First-principles data

With r2SCAN, we obtain for KGa2 [No. 74] a unit cell volume (12 atoms) of 292.1 Å³.
With HSE06, we obtain for MgMnO3 [R-3] a unit cell volume (hexagonal axes, 30 atoms) of 287.4 Å³.
With HSE06, we obtain for Zn2CdTe3 [No. 36] a unit cell volume (Z = 4) of 743.1 Å³ and a volume per atom of 30.96 Å³.
Calculations on NiMnSb2O8 [No. 65] with PBEsol yield a unit cell volume of 255.7 Å³ and a number of formula units Z of 2.